Fe3 Rh4 Sc1 (No. 229) (double counting: fixed, bands: r2scan, kelvin: 600) was studied in r2SCAN+DMFT at 600 K with a fixed double counting, where its magnetic-ion contribution to the states at the poorer edge of the DMFT gap (0 if there is no gap or a wide band sets it) equals 0.00 % and its average long-lived magnetic moment of the Fe atoms from DMFT equals 2.80 μB.

Cr1 Ni14 Pt1 (No. 123) was studied in r2SCAN, where its Cr 3d PDOS at EF (states/eV/Cr atom) equals 1.40, its Ni 3d PDOS at EF (states/eV/Ni atom) equals 1.13 and its Pt 5d PDOS at EF (states/eV/Pt atom) equals 0.47.

Within HSE06 + spin-orbit coupling, the AlxGa1−xN (x = 0.4375)/InxGa1−xN (x = 0.0625) heterojunction, pseudomorphic on GaN(0001) is found to have a conduction band step from the first layer to the second layer of -0.667 eV, a theoretical band gap Eg of the first layer of 4.003 eV and a theoretical band gap Eg of the second layer of 2.962 eV.

Within TASK, Cd5HgSe3Te3 (P3m1) is found to have an electron band mass of 0.12 m_e.

Within HSE06 fit to orders, BaCuO2 (barium cuprate) (No. 63) (transition: Néel) is found to have a mean-field Néel temperature T_N from HSE06 energy mapping of 42 K and a paramagnetic Curie temperature θp by energy-mapping analysis with HSE06 of 39 K.

Al1 Nb1 Ni6 (No. 123) was studied in r2SCAN, where its intensity reflection coefficient at 450 nm equals 62 %, its intensity reflection coefficient at 550 nm equals 61 %, its intensity reflection coefficient at 633 nm equals 67 % and its intensity reflection coefficient at 650 nm equals 68 %.

Mo2 Ni1 Pt1 (No. 139) was studied in HSE06 (remark: doubtful: it includes the strain energy of another functional's geometry), where its formation energy from the elements equals -0.1 eV per atom.

Within CHGNet 0.3.0 (machine-learned potential), Mg1 Pb2 Sn1 Te4 (No. 160) ((11-20) plane strained biaxially by +2%, remaining dimensions unchanged) is found to have an E_strained − E_unstrained of 0.919 meV per atom and an average in-plane stress (tensile positive) of 0.503 GPa.

Within r2SCAN, a (1 0 1) slab of Al1 B2 Co5 Zr2 (No. 127) is found to have a surface energy of 2.7 J m⁻².

Cl6 Cs5 Tl1 (No. 12) was studied in r2SCAN+rVV10, where its E above hull equals 44 meV per atom, its cohesive energy per atom equals 3.29 eV per atom, its density equals 3.77 g/cm^3 and its DFT+SOC formation energy equals -2.094 eV per atom.

O12 Re1 Tm6 (No. 148) was studied in r2SCAN, where its electron effective mass in the ab plane equals 5.0 m_e and its conduction-band effective mass along c equals 3.4 m_e.

Fm-3m NiSi2(110) on P-3m1 Mg3Nb6O11(11-20) was studied in r2SCAN+rVV10 (remark: this method failed a lab check: work of separation), where its ideal work of separation equals 1.17 J m⁻².

Within r2SCAN+rVV10, amorphous AlBOxNy (Al:B = 55:45, O:N = 79:21) (remark: a learned potential made the glass) is found to have a density of 2.708 g/cm^3, a Young's modulus of 123.756 GPa, a mean coordination of the cations of 3.853, a bond length averaged over all bonds of 1.679 Å and a formation energy per atom of -2.479 eV per atom.

Within HSE06, a (1 1 0) slab of F5 Ni1 Y1 (No. 15) (film 10.1 angstroms in thickness) (remark: not the ground state) is found to have a surface EA of 4.0 eV.

C14H13NO6Zn (No. 2) was studied in r2SCAN+rVV10, where its shortest H–O distance equals 0.96 Å, its shortest H–C distance equals 1.08 Å, its shortest C–O distance equals 1.24 Å, its shortest N–C distance equals 1.34 Å, its distance between nearest carbon atoms equals 1.38 Å and its shortest Zn–O distance equals 1.97 Å.

Within r2SCAN, C3 Hf1 Ti5 (No. 157) is found to have a mean density of states in a window of roughly ±0.2 eV centred on EF of 0.674 states/eV per atom.

Li6 Nb2 O7 (No. 2) was studied in r2SCAN + spin-orbit coupling (remark: The undoped crystal's own electrons and holes change the coefficient by 10 μV/K or more up to 10¹⁹ per cm³ at 600 K and up to 10²⁰ at 900 K, and the second set's often at heavier doping and lower temperature too. Those values hang on the gap, and on giving electrons and holes the same relaxation time. r2SCAN usually makes a gap too narrow. HSE06 gives these bands a gap of 1.28 eV), where its undoped electrical conductivity over relaxation time at 300 K equals 0.00094 ×10¹⁸ per Ω m s, its undoped electrical conductivity over relaxation time at 600 K equals 0.16 ×10¹⁸ per Ω m s and its undoped electrical conductivity over relaxation time at 900 K equals 1.0 ×10¹⁸ per Ω m s.

N1 Sb1 Sr3 (No. 194) was studied in r2SCAN + spin-orbit coupling, where its S (undoped, τ ∝ 1/DOS, 600 K) equals 809 uV/K and its S (undoped, τ ∝ 1/DOS, 900 K) equals 523 uV/K.

Cu2 Sr1 (No. 191) was studied in LDA, where its mean density of states in a window of roughly ±0.2 eV centred on EF equals 0.370 states/eV per atom, its mean Fermi velocity ⟨vF⟩ equals 6.908 10⁵ m/s, its Hill shear modulus equals 28.58 GPa, its Young's modulus E in the Hill approximation equals 74.17 GPa, its elastic modulus C11 equals 112.7 GPa and its elastic modulus C12 equals 58.09 GPa.

Al2 Cu1 Pt3 (No. 156) was studied in MACE-MPA-0 (machine-learned potential), where its Hill shear modulus equals 50.30 GPa, its Young's modulus E in the Hill approximation equals 137.0 GPa, its elastic modulus C11 equals 212.8 GPa, its elastic modulus C12 equals 130.0 GPa, its elastic modulus C13 equals 125.2 GPa and its elastic modulus C33 equals 315.9 GPa.

Ni12 P5 (No. 2) was studied in LDA, where its mean density of states in a window of roughly ±0.4 eV centred on EF equals 0.554 states/eV per atom.

Within r2SCAN, Y2ZnGa2 (C2/m) is found to have a TC of 96 K, a mean-field estimate of the ordering temperature of 143 K, a Weiss temperature θW of 143 K and a spin-wave bandwidth of 306 meV.

Hf-site Mo (site 1 of 2) in Ca1 Hf4 S8 (No. 166) (1-in-8 replacement) was studied in PBEsol, where its spin polarization near the Fermi level equals 0.16 %.

Within HSE06 + spin-orbit coupling, In0.375Ga0.625As0.75P0.25/In0.375Al0.3125Ga0.3125P on GaAs(001) is found to have a conduction band step from the first layer to the second layer of 0.340 eV, a valence band step from the second layer to the first layer of 0.660 eV, a theoretical band gap Eg of the first layer of 1.10 eV and a theoretical band gap Eg of the second layer of 2.10 eV.